Cd2Zn2SSe3 (space group R3m)
functional: PBEsol
volume of the conventional unit cell (hexagonal axes, 24 atoms): 585.0 Å³

InGaAlAs3 (space group Pmm2, no. 25)
functional: PET-OMAD-S (machine-learned potential)
volume of the unit cell (12 atoms): 293.9 Å³

ScAl7P8 (space group P3m1)
functional: r2SCAN
volume of the conventional unit cell: 339.7 Å³
number of formula units Z: 1

LiAg3Si2P4 (space group C2, no. 5)
functional: r2SCAN
cell volume V: 364.0 Å³
number of atoms in the cell: 20
volume per atom: 18.20 Å³

Zn3InAlO6 (space group R3m, no. 160)
functional: HSE06
unit-cell volume (hexagonal axes): 378.8 Å³
number of formula units Z: 3
volume per atom: 11.48 Å³

Zr4Zn2S (space group C2/m, no. 12)
functional: r2SCAN
unit cell volume: 271.7 Å³
number of atoms in the cell: 14

tetragonal BaMoO4
functional: HSE06
cell volume V: 404.9 Å³
number of formula units Z: 4
volume per atom: 16.87 Å³

Ru2Pt (space group P-3m1)
functional: r2SCAN
unit cell volume: 42.45 Å³
number of atoms in the cell: 3
volume per atom: 14.15 Å³

LaYAl2O6 (space group P4/mmm, no. 123)
functional: r2SCAN
cell volume V (10 atoms): 104.1 Å³

SmGa6 (space group P4/nbm, no. 125)
functional: r2SCAN
volume of the unit cell: 269.8 Å³
number of atoms in the cell: 14

LuFe2Si2 (space group I4/mmm)
functional: SevenNet-l3i5 (machine-learned potential)
volume of the unit cell: 145.2 Å³
number of formula units Z: 2

GdRuCo3B (space group P6/mmm)
functional: PBE+U
conventional cell volume: 155.2 Å³
number of atoms in the cell: 12
volume per atom: 12.93 Å³

ZrF2 (space group P6_3/mmc, no. 194)
functional: r2SCAN+rVV10
unit cell volume: 81.78 Å³
number of atoms in the cell: 6
volume per atom: 13.63 Å³

WC-type RuB
functional: SCAN
unit-cell volume: 19.79 Å³
number of atoms in the cell: 2

Pb3ZnTe4 (space group Cmmm, no. 65)
functional: PBEsol
unit cell volume: 490.9 Å³
number of atoms in the cell: 16

PbCdOCl2 (space group C2/m, no. 12)
functional: HSE06
unit-cell volume: 453.8 Å³
number of formula units Z: 4

RuPtGeSi (space group Pmc21)
functional: r2SCAN
cell volume V: 118.5 Å³
number of atoms in the cell: 8

Ir2Ni (space group P-3m1, no. 164)
functional: r2SCAN
volume of the unit cell (Z = 1): 39.64 Å³

Y2ScNi2Bi5 (space group I-42d, no. 122)
functional: r2SCAN+rVV10
unit-cell volume (Z = 4): 1005 Å³

PbO (space group I4/m, no. 87)
functional: r2SCAN+rVV10
conventional cell volume: 358.9 Å³
number of atoms in the cell: 16

Pd9AuTe2 (space group P4/mmm, no. 123)
functional: r2SCAN
cell volume: 195.5 Å³
number of formula units Z: 1

BaZnS2O8 (space group R-3)
functional: r2SCAN+D4
unit cell volume (hexagonal axes, Z = 3): 449.6 Å³

NbPdS2 (space group P-6m2)
functional: PET-OMat-S (machine-learned potential)
volume of the unit cell: 73.51 Å³
number of formula units Z: 1

ScRh4In3 (space group Pmmm)
functional: MS-PBEl
cell volume V (Z = 1): 131.5 Å³

TlAgTe2 (space group I-4m2, no. 119)
functional: vdW-DF2
volume of the conventional unit cell (8 atoms): 279.7 Å³

HfFeSi3 (space group Pnma, no. 62)
functional: r2SCAN
unit-cell volume: 280.4 Å³
number of formula units Z: 4

Fe3InSn2 (space group P6/mmm, no. 191)
functional: optPBE-vdW
remark: not the ground state
unit cell volume (Z = 1): 109.5 Å³

Na2Li4UO6 (space group P-3m1)
functional: PBEsol
unit cell volume (13 atoms): 170.7 Å³
volume per atom: 13.13 Å³

BaSr5Pt3 (space group P2/m)
functional: r2SCAN
volume of the conventional unit cell (18 atoms): 695.7 Å³

CuAgGa4As2Te4 (space group C222, no. 21)
functional: HSE06
cell volume: 646.5 Å³
number of formula units Z: 2
volume per atom: 26.94 Å³

InCuPbS3 (space group Cmcm)
functional: PBEsol
volume of the unit cell (24 atoms): 483.0 Å³

double perovskite Sr2NdTaO6
functional: r2SCAN
volume of the conventional unit cell (Z = 2): 295.8 Å³